When GaAlB2N4 (space group #160) (biaxially strained by +1% in the (0001) plane, cell otherwise fixed) is calculated with DSH, the calculated VBM–CBM gap is 4.87 eV.
When MnNi6Ga5 (space group #65) is calculated with DFT-r2SCAN, the calculated VBM–CBM gap is 0.00 eV.
We ran TM on the (100) surface of TeO2 (space group Fdd2) (9.7 Å film) and found that its calculated VBM–CBM gap is 2.78 eV. In experiments on bulk TeO2 (amorphous), the optical gap is 3.79 eV (UV optical absorption).
When NaAgAs2Se4 (space group #7) is calculated with DFT-HSE06, the calculated VBM–CBM gap is 1.12 eV.
When Sc3MgC2 (space group #194) is calculated with DFT-r2SCAN, the calculated VBM–CBM gap is 0.00 eV.
We ran DFT-HSE06 on C14H8AuFeN7 (space group C2/m) and found that its calculated VBM–CBM gap is 2.86 eV.
We ran Hartree-Fock on Pb3SSeTe (space group I4mm) and found that its calculated VBM–CBM gap is 5.33 eV.
When Ca2SnMg2Se5 (space group I4mm) is calculated with DFT-HSE06, the calculated VBM–CBM gap is 0.69 eV.